{"compound": "monoclinic Ga2 Sr5 Zn5", "space_group": "C2/m", "method": "DFT-r2SCAN", "main component Vzz of the EFG tensor at Ga [×10²¹ V/m²]": 6.23, "Ga-site field-gradient asymmetry parameter": 0.49, "Ga quadrupolar coupling constant CQ (absolute value) [MHz]": 25.8, "max. NQR freq. (Ga) [MHz]": 13.4}
{"compound": "tetragonal Ga1 Rh1 Ti2", "space_group": "P4/mmm", "method": "DFT-r2SCAN", "main component Vzz of the EFG tensor at Ga [×10²¹ V/m²]": -3.55, "Ga-site field-gradient asymmetry parameter": 0.00, "Ga quadrupolar coupling constant CQ (absolute value) [MHz]": 14.7, "max. NQR freq. (Ga) [MHz]": 7.35}
{"compound": "tetragonal Ba1 Ce1 F8 Na2", "space_group": "I-4m2", "method": "DFT-r2SCAN", "main component Vzz of the EFG tensor at F [×10²¹ V/m²]": 3.95, "F-site field-gradient asymmetry parameter": 0.20}
{"compound": "rhombohedral Mn1 Ni2 O24 P6 Ti3", "space_group": "R3", "method": "r2SCAN+U", "main component Vzz of the EFG tensor at Mn [×10²¹ V/m²]": 3.12, "Mn-site field-gradient asymmetry parameter": 0.00, "Mn quadrupolar coupling constant CQ (absolute value) [MHz]": 24.9, "max. NQR freq. (Mn) [MHz]": 7.47}
{"compound": "tetragonal Ba1 Ge1 K2 Se4", "space_group": "I-42m", "method": "r2SCAN+rVV10", "main component Vzz of the EFG tensor at Se [×10²¹ V/m²]": 36.4, "Se-site field-gradient asymmetry parameter": 0.12}
{"compound": "Ra2NCl", "space_group": "R-3m", "method": "r2SCAN+rVV10", "main component Vzz of the EFG tensor at Ra [×10²¹ V/m²]": -2.76, "Ra-site field-gradient asymmetry parameter": 0.00, "main component Vzz of the EFG tensor at N [×10²¹ V/m²]": 0.58, "N-site field-gradient asymmetry parameter": 0.00, "N quadrupolar coupling constant CQ (absolute value) [MHz]": 0.286, "max. NQR freq. (N) [MHz]": 0.214}
{"compound": "rhombohedral I8 K3 Na3 Pu1", "space_group": "R-3m", "method": "r2SCAN+U", "main component Vzz of the EFG tensor at K [×10²¹ V/m²]": -0.57, "K-site field-gradient asymmetry parameter": 0.33, "K quadrupolar coupling constant CQ (absolute value) [MHz]": 0.832, "max. NQR freq. (K) [MHz]": 0.424, "main component Vzz of the EFG tensor at Na [×10²¹ V/m²]": 0.058, "Na-site field-gradient asymmetry parameter": 0.37}
{"compound": "defect chalcopyrite CdAl2S4", "space_group": "I-4", "method": "DFT-r2SCAN", "main component Vzz of the EFG tensor at Cd [×10²¹ V/m²]": 4.83, "Cd-site field-gradient asymmetry parameter": 0.00, "main component Vzz of the EFG tensor at S [×10²¹ V/m²]": -6.98, "S-site field-gradient asymmetry parameter": 0.28, "S quadrupolar coupling constant CQ (absolute value) [MHz]": 11.7, "max. NQR freq. (S) [MHz]": 5.93}
{"compound": "BaSb2", "space_group": "P21/m", "method": "r2SCAN+rVV10", "main component Vzz of the EFG tensor at Ba [×10²¹ V/m²]": 3.40, "Ba-site field-gradient asymmetry parameter": 0.32, "Ba quadrupolar coupling constant CQ (absolute value) [MHz]": 19.4, "max. NQR freq. (Ba) [MHz]": 9.87}
{"compound": "orthorhombic Cd1 Hg2 S1 Te2", "space_group": "Cmc2_1", "method": "r2SCAN+rVV10", "main component Vzz of the EFG tensor at Cd [×10²¹ V/m²]": -4.60, "Cd-site field-gradient asymmetry parameter": 0.73, "main component Vzz of the EFG tensor at Te [×10²¹ V/m²]": -8.29, "Te-site field-gradient asymmetry parameter": 0.32, "main component Vzz of the EFG tensor at S [×10²¹ V/m²]": 1.87, "S-site field-gradient asymmetry parameter": 0.96}
{"compound": "tetragonal Mg2 Rh3 Ti1", "space_group": "P4/mmm", "method": "DFT-r2SCAN", "main component Vzz of the EFG tensor at Mg [×10²¹ V/m²]": 0.00, "main component Vzz of the EFG tensor at Ti [×10²¹ V/m²]": 0.86, "Ti-site field-gradient asymmetry parameter": 0.00, "Ti quadrupolar coupling constant CQ (absolute value) [MHz]": 5.12, "max. NQR freq. (Ti) [MHz]": 1.10}
{"compound": "tetragonal Mo1 Ni15 Zn4", "space_group": "P4/mmm", "method": "DFT-r2SCAN", "main component Vzz of the EFG tensor at Mo [×10²¹ V/m²]": 2.45, "Mo-site field-gradient asymmetry parameter": 0.00, "Mo quadrupolar coupling constant CQ (absolute value) [MHz]": 1.30, "max. NQR freq. (Mo) [MHz]": 0.390}
{"compound": "NaCaBe2(BO3)2F", "space_group": "Cc", "method": "DFT-r2SCAN", "main component Vzz of the EFG tensor at Na [×10²¹ V/m²]": -1.16, "Na-site field-gradient asymmetry parameter": 0.60, "Na quadrupolar coupling constant CQ (absolute value) [MHz]": 2.92, "max. NQR freq. (Na) [MHz]": 1.55, "main component Vzz of the EFG tensor at Ca [×10²¹ V/m²]": -3.13, "Ca-site field-gradient asymmetry parameter": 0.25}
{"compound": "PrCoSi", "space_group": "P4/nmm", "method": "DFT-r2SCAN", "main component Vzz of the EFG tensor at Co [×10²¹ V/m²]": -5.04, "Co-site field-gradient asymmetry parameter": 0.70, "Co quadrupolar coupling constant CQ (absolute value) [MHz]": 51.2, "max. NQR freq. (Co) [MHz]": 10.4, "main component Vzz of the EFG tensor at Si [×10²¹ V/m²]": 1.20, "Si-site field-gradient asymmetry parameter": 0.31}
{"compound": "orthorhombic Mg2 Ni2 Zn1", "space_group": "Immm", "method": "DFT-r2SCAN", "main component Vzz of the EFG tensor at Mg [×10²¹ V/m²]": -1.29, "Mg-site field-gradient asymmetry parameter": 0.65, "Mg quadrupolar coupling constant CQ (absolute value) [MHz]": 6.19, "max. NQR freq. (Mg) [MHz]": 1.73, "main component Vzz of the EFG tensor at Ni [×10²¹ V/m²]": -4.09, "Ni-site field-gradient asymmetry parameter": 0.03}
{"compound": "hexagonal Al1 Co1 Ti1", "space_group": "P6_3/mmc", "method": "DFT-r2SCAN", "main component Vzz of the EFG tensor at Ti [×10²¹ V/m²]": 0.81, "Ti-site field-gradient asymmetry parameter": 0.00, "Ti quadrupolar coupling constant CQ (absolute value) [MHz]": 4.83, "max. NQR freq. (Ti) [MHz]": 1.03, "main component Vzz of the EFG tensor at Co [×10²¹ V/m²]": 1.06, "Co-site field-gradient asymmetry parameter": 0.00}
{"compound": "triclinic Rb1 S2 Se1 Sn1", "space_group": "P-1", "method": "r2SCAN+rVV10", "main component Vzz of the EFG tensor at Se [×10²¹ V/m²]": 49.1, "Se-site field-gradient asymmetry parameter": 0.98}
{"compound": "LaPtO3", "space_group": "Pbcm", "method": "DFT-r2SCAN", "main component Vzz of the EFG tensor at La [×10²¹ V/m²]": 7.48, "La-site field-gradient asymmetry parameter": 0.72, "La quadrupolar coupling constant CQ (absolute value) [MHz]": 37.3, "max. NQR freq. (La) [MHz]": 7.55}
{"compound": "cubic Hf4 Ir7 Si6", "space_group": "Im-3m", "method": "DFT-r2SCAN", "main component Vzz of the EFG tensor at Hf [×10²¹ V/m²]": 47.2, "Hf-site field-gradient asymmetry parameter": 0.00, "Hf quadrupolar coupling constant CQ (absolute value) [MHz]": 3846, "max. NQR freq. (Hf) [MHz]": 824, "main component Vzz of the EFG tensor at Si [×10²¹ V/m²]": 0.73, "Si-site field-gradient asymmetry parameter": 0.00}
{"compound": "monoclinic Ag5 In2", "space_group": "C2/c", "method": "DFT-r2SCAN", "main component Vzz of the EFG tensor at In [×10²¹ V/m²]": -4.93, "In-site field-gradient asymmetry parameter": 0.23, "In quadrupolar coupling constant CQ (absolute value) [MHz]": 92.1, "max. NQR freq. (In) [MHz]": 15.3}
{"compound": "Y2Pt3ZnAl4", "space_group": "P-4m2", "method": "DFT-r2SCAN", "main component Vzz of the EFG tensor at Y [×10²¹ V/m²]": 5.08, "Y-site field-gradient asymmetry parameter": 0.14, "main component Vzz of the EFG tensor at Zn [×10²¹ V/m²]": -1.09, "Zn-site field-gradient asymmetry parameter": 0.00, "Zn quadrupolar coupling constant CQ (absolute value) [MHz]": 3.21, "max. NQR freq. (Zn) [MHz]": 0.964}
{"compound": "tetragonal Ca1 Fe1 La1 O4", "space_group": "I4mm", "method": "r2SCAN+U", "main component Vzz of the EFG tensor at Ca [×10²¹ V/m²]": -3.72, "Ca-site field-gradient asymmetry parameter": 0.00, "Ca quadrupolar coupling constant CQ (absolute value) [MHz]": 3.67, "max. NQR freq. (Ca) [MHz]": 0.786, "main component Vzz of the EFG tensor at La [×10²¹ V/m²]": -14.9, "La-site field-gradient asymmetry parameter": 0.00}
{"compound": "rhombohedral Fr1 O3 Pd2", "space_group": "R-3m", "method": "DFT-r2SCAN", "main component Vzz of the EFG tensor at Fr [×10²¹ V/m²]": -47.8, "Fr-site field-gradient asymmetry parameter": 0.00, "main component Vzz of the EFG tensor at O [×10²¹ V/m²]": -5.11, "O-site field-gradient asymmetry parameter": 0.89, "O quadrupolar coupling constant CQ (absolute value) [MHz]": 3.16, "max. NQR freq. (O) [MHz]": 0.852}
{"compound": "tetragonal B1 Fe2 La1 Si1", "space_group": "I4mm", "method": "DFT-r2SCAN", "main component Vzz of the EFG tensor at La [×10²¹ V/m²]": -12.6, "La-site field-gradient asymmetry parameter": 0.00, "La quadrupolar coupling constant CQ (absolute value) [MHz]": 62.9, "max. NQR freq. (La) [MHz]": 13.5, "main component Vzz of the EFG tensor at Fe [×10²¹ V/m²]": -1.84, "Fe-site field-gradient asymmetry parameter": 0.95}